DFT results

YGe0.233Ga0.767 (space group Cmcm), random alloy by r²SCAN → mean magnitude of m_s(Y) inside atomic spheres 0.12 μB